Within r2SCAN meta-GGA, tetragonal Lu5Ni2Sn [#140] is found to have a formation energy of -0.5 eV atom⁻¹. Within DFT (PBE), orthorhombic Cs2NiSb2 [#63] is found to have a formation energy of -0.4 eV atom⁻¹. hexagonal CdGeLa [#186] was studied in DFT (PBE) (remark: doubtful: it includes the strain energy of another functional's geometry), where its formation energy equals -0.5 eV atom⁻¹. rock salt cadmium selenide was studied in DFT-LDA (remark: doubtful: it includes the strain energy of another functional's geometry), where its formation energy equals -0.4 eV atom⁻¹. Measurements on CdSe (α, P63mc) find a formation enthalpy of -143.1 kJ/mol (298.15 K, selected value from second and third law evaluations, vapour pressure and EMF). Fe5O6F2 [Imm2] was studied in r2SCAN meta-GGA, where its formation energy equals -1.8 eV atom⁻¹. Within r2SCAN+rVV10, tetragonal WSBr4 (tungsten thiotetrabromide) [#79] is found to have a formation energy of -0.5 eV atom⁻¹. Within DFT (PBEsol), MgCd2S3 [P3m1] is found to have a formation energy of -0.9 eV atom⁻¹. monoclinic ordered As2Te1.5S1.5 [#4] was studied in r2SCAN+rVV10, where its formation energy equals -0.1 eV atom⁻¹.